{"formula": "CrCl3", "sg": "P3212", "xc": "rVV10", "remark": "another spin order may be lower", "total magnetic moment [μB per formula unit]": 3.0}
{"formula": "RuVO4", "sg": "P2_1", "xc": "DFT-r2SCAN", "total magnetic moment [μB per formula unit]": 0.00}
{"formula": "Cs2Ni3PdF12", "sg": "R-3m", "xc": "r2SCAN+U", "total magnetic moment [μB per formula unit]": 2.00}
{"formula": "Cs2CeI4Br2", "sg": "I4/mmm", "xc": "r2SCAN+rVV10", "total magnetic moment [μB per formula unit]": 0.00}
{"formula": "VBiTe", "sg": "Pmn2_1", "xc": "PBEsol+SOC", "remark": "not the ground state", "total magnetic moment [μB per formula unit]": 2.21}
{"formula": "lithium metasilicate (Li2SiO3)", "sg": "Cmc2_1", "xc": "r2SCAN0", "total magnetic moment [μB per formula unit]": 0.00}
{"formula": "LaIn2Bi", "sg": "P4/mmm", "xc": "DFT-PBEsol", "total magnetic moment [μB per formula unit]": 0.00}
{"formula": "Li4SeO5", "sg": "I4/m", "xc": "DFT-r2SCAN", "total magnetic moment [μB per formula unit]": 0.00}
{"formula": "Ti3Sb4", "sg": "I-43d", "xc": "r2SCAN+rVV10", "total magnetic moment [μB per formula unit]": 0.00}
{"formula": "Cs4IrS2O2", "sg": "P-1", "xc": "DFT-PBEsol", "remark": "another spin order may be lower", "total magnetic moment [μB per formula unit]": 1.01}
{"formula": "Na3Sb(AsF6)2F6", "sg": "P-3", "xc": "DFT-r2SCAN", "total magnetic moment [μB per formula unit]": 0.00}
{"formula": "Zn3BeS4", "sg": "Pmm2", "xc": "DFT-r2SCAN", "total magnetic moment [μB per formula unit]": 0.00}